monoclinic Ca2ZnNAs (space group P2_1/m, No. 11) by DFT (r2SCAN) → unit-cell volume 195.6 Å³, number of atoms in the cell 10
Cs3Ti2O2Br7 (space group Cmcm) by DFT (r2SCAN) → unit-cell volume (56 atoms) 1878 Å³, volume per atom 33.54 Å³
tetragonal Mn2C (space group I4/mcm, No. 140) by MACE-MPA-0 (machine-learned potential) → unit-cell volume 98.38 Å³, number of atoms in the cell 12
thortveitite-type zinc pyrovanadate by PET-OMAD-S (machine-learned potential) → unit-cell volume 263.4 Å³, number of formula units Z 2, volume per atom 11.97 Å³
tetragonal ordered GaP0.5As0.5 (space group P-4m2, No. 115) by DFT (PBE) → unit-cell volume 180.8 Å³, number of atoms in the cell 8
monoclinic In4N2PAs (space group Cm, No. 8) by hybrid DFT (HSE06) → unit-cell volume (Z = 2) 333.1 Å³
rhombohedral Sr3Mn2O8 (space group R-3m, No. 166) by r2SCAN+U → unit-cell volume (hexagonal axes, Z = 3) 534.7 Å³
cubic ordered NiGa0.5Al0.5 (space group Fm-3m, No. 225) by DFT (r2SCAN) → unit-cell volume 188.5 Å³, number of atoms in the cell 16, volume per atom 11.78 Å³
NaZr3O6 (space group Cm) by DFT (r2SCAN) → unit-cell volume 258.0 Å³, number of formula units Z 2
cubic Laves phase NbCo2 by SG4 → unit-cell volume (Z = 8) 293.0 Å³
monoclinic Y2Sc4Al3C3 (space group C2/c, No. 15) by DFT (r2SCAN) → unit-cell volume (Z = 4) 879.4 Å³
orthorhombic InGa3As4 (space group Pmm2, No. 25) by DFT (PBEsol) → unit-cell volume 191.6 Å³, number of formula units Z 1
tetragonal Rb2AgAuI6 (space group I4/mmm, No. 139) by r2SCAN+rVV10 → unit-cell volume (Z = 2) 792.8 Å³, volume per atom 39.64 Å³
rhombohedral TlSbPBr (space group R3m, No. 160) by DFT (PBEsol) → unit-cell volume (hexagonal axes, Z = 3) 329.4 Å³
orthorhombic WAg (space group Cmme, No. 67) by DFT (PBEsol) → unit-cell volume (8 atoms) 129.2 Å³
Fe3MoAl2 (space group P3m1) by EAM (force field) → unit-cell volume 81.02 Å³, number of formula units Z 1, volume per atom 13.50 Å³
Ca2PdSi (space group P21/m) by DFT (r2SCAN) → unit-cell volume 197.4 Å³, number of formula units Z 2
BaBrI (space group P3m1) by rev-vdW-DF2 → unit-cell volume 136.9 Å³, number of atoms in the cell 3
Heusler ZrAu2In (space group Fm-3m) by DFT (PBEsol) → unit-cell volume (Z = 4) 303.3 Å³
tetragonal InGa2AlSb4 (space group P-42m, No. 111) by hybrid DFT (HSE06) → unit-cell volume 243.7 Å³, number of atoms in the cell 8
cubic MgLuLi2 (space group Fm-3m, No. 225) by MACE-MPA-0 (machine-learned potential) → unit-cell volume (Z = 4) 355.9 Å³, volume per atom 22.24 Å³
L11 PtCu (space group R-3m) by DFT-LDA → unit-cell volume (hexagonal axes) 78.51 Å³, number of atoms in the cell 6, volume per atom 13.09 Å³
tetragonal ordered Sn0.1Ge0.9 (space group I-4m2, No. 119) by HISS → unit-cell volume (20 atoms) 470.9 Å³
tetragonal MgHfAs2 (space group I-42d, No. 122) by SevenNet-l3i5 (machine-learned potential) → unit-cell volume (16 atoms) 448.9 Å³
rhombohedral LaPd4Al3 (space group R-3m, No. 166) by hybrid DFT (HSE06) → unit-cell volume (hexagonal axes, Z = 3) 425.1 Å³, volume per atom 17.71 Å³
monoclinic Pb2HgO2I2 (space group C2/m, No. 12) by r2SCAN+rVV10 → unit-cell volume (14 atoms) 360.1 Å³, volume per atom 25.72 Å³
hcp lithium by MEAM (force field) → unit-cell volume 42.52 Å³, number of atoms in the cell 2
tetragonal Li3SbO4 (lithium orthoantimonate) (space group I4/mmm, No. 139) by DFT (PBEsol) → unit-cell volume 146.8 Å³, number of atoms in the cell 16
orthorhombic Ca3Fe2B4C4AsP (space group Aea2, No. 41) by DFT (PBEsol) → unit-cell volume 724.2 Å³, number of formula units Z 4
monoclinic IrCoNi6Si8 (space group Pm, No. 6) by DFT (PBEsol) → unit-cell volume (16 atoms) 193.7 Å³
C15H12N2O2 (space group P-1) by r2SCAN+rVV10 → unit-cell volume (62 atoms) 585.3 Å³, volume per atom 9.440 Å³
orthorhombic Bi2O3 (bismuth oxide) (space group Fdd2, No. 43) by MACE-MPA-0 (machine-learned potential) → unit-cell volume 709.5 Å³, number of atoms in the cell 40